Computed values

Na3AgGe2S6 (P1); MACE-MPA-0 (machine-learned potential) (remark: doubtful: the cell and its end members may not have kept one structure); ΔH_mix relative to Ag2GeS3 (Cmc21) and Na2GeS3 (Cmc21) 6.187 meV atom⁻¹